Computed values

When Ag2MnInS4 (I-4) is calculated with r²SCAN, the plasma frequency is 2.10 eV, the rms Fermi velocity is 2.81 ×10⁵ m/s, the resistivity times mean free path is 36.6 ×10⁻¹⁶ Ω m² and the spin polarisation of current is 100 %.